First-principles data

| Compound | Space group | Theory | Result |
|---|---|---|---|
| Sr2CdAsSb | Cmc21 | LDA | unit cell volume 584.5 Å³; number of atoms in the cell 20 |
| Co4AgIr | No. 123 | PBEsol | cell volume 72.61 Å³; number of atoms in the cell 6 |
| BaCeN2 | No. 194 | HSE06 | unit cell volume 144.4 Å³; number of formula units Z 2; volume per atom 18.05 Å³ |
| MgBe4TeSe4 | No. 4 | r²SCAN+rVV10 | cell volume (20 atoms) 394.0 Å³; volume per atom 19.70 Å³ |